{"formula": "KTaP₂O₆(P₂O₇)", "sg": "P2₁2₁2₁", "case": "potassium self-interstitial (Kᵢ)", "xc": "HSE06", "remark": "further charges may be stable", "(+/0) charge transition level above the VBM [eV]": 4.78, "(+/0) charge transition level below the CBM [eV]": 0.65}
{"formula": "Mg₃WO₆", "sg": "R-3", "case": "manganese incorporated on the magnesium sublattice (Mn_Mg)", "xc": "r2SCAN with HSE06 band edges", "remark": "further charges may be stable", "(2+/+) charge transition level above the VBM [eV]": 2.17, "(2+/+) charge transition level below the CBM [eV]": 2.64, "(+/0) charge transition level above the VBM [eV]": 2.70, "(+/0) charge transition level below the CBM [eV]": 2.10}
{"formula": "Si2N2O", "sg": "Cmc21", "case": "B on Si's site next to B on Si's site", "xc": "PBE0", "(−/2−) charge transition level above the VBM [eV]": 2.92}
{"formula": "NaBS₂O₈", "sg": "P2/c", "case": "boron monovacancy (V_B)", "xc": "HSE06", "(2−/3−) charge transition level above the VBM [eV]": 3.65, "(2−/3−) charge transition level below the CBM [eV]": 4.59}
{"formula": "BaSi₇N₁₀", "sg": "Pc", "case": "potassium incorporated on the barium sublattice (K_Ba)", "xc": "DD-RSH-CAM", "remark": "further charges may be stable", "(0/−) charge transition level above the VBM [eV]": 1.46, "(0/−) charge transition level below the CBM [eV]": 4.84}
{"formula": "Ca₃WO₆", "sg": "R-3", "case": "nickel incorporated on the tungsten sublattice (Ni_W), Wyck. 3a, frac. coords. 0 0 0", "xc": "DD-RSH-CAM", "(2−/3−) charge transition level above the VBM [eV]": 3.59, "(2−/3−) charge transition level below the CBM [eV]": 2.86, "(3−/4−) charge transition level above the VBM [eV]": 4.55, "(3−/4−) charge transition level below the CBM [eV]": 1.89}
{"formula": "hexagonal GeO₂", "case": "arsenic incorporated on the germanium sublattice (As_Ge)", "xc": "HSE06", "(+/−) charge transition level above the VBM [eV]": 4.29, "(+/−) charge transition level below the CBM [eV]": 1.31}
{"formula": "zircon-type LaVO₄", "case": "nitrogen incorporated on the oxygen sublattice (N_O)", "xc": "HSE06", "(+/0) charge transition level above the VBM [eV]": 1.42, "(+/0) charge transition level below the CBM [eV]": 3.17, "(0/−) charge transition level above the VBM [eV]": 2.32, "(0/−) charge transition level below the CBM [eV]": 2.26}
{"formula": "Bi2O2(SeO4)", "sg": "Ccce", "case": "interstitial H", "xc": "HSE06", "(+/−) charge transition level above the VBM [eV]": 2.40, "(+/−) charge transition level below the CBM [eV]": 1.13}
{"formula": "CsRb₂CdH₅", "sg": "I4/mcm", "case": "rubidium on the cesium site (Rb_Cs)", "xc": "r2SCAN with HSE06 band edges", "(2+/0) charge transition level above the VBM [eV]": 0.92, "(2+/0) charge transition level below the CBM [eV]": 2.86}
{"formula": "CdGaPS", "sg": "R3m", "case": "silicon incorporated on the gallium sublattice (Si_Ga)", "xc": "DD-RSH-CAM", "(+/0) charge transition level above the VBM [eV]": 2.36, "(+/0) charge transition level below the CBM [eV]": 0.02}
{"formula": "RuSe₂", "sg": "Pa-3", "case": "oxygen incorporated on the selenium sublattice (O_Se)", "xc": "r2SCAN with HSE06 band edges", "remark": "further charges may be stable", "(4+/3+) charge transition level above the VBM [eV]": 0.14, "(4+/3+) charge transition level below the CBM [eV]": 1.11, "(3+/0) charge transition level above the VBM [eV]": 0.38, "(3+/0) charge transition level below the CBM [eV]": 0.88}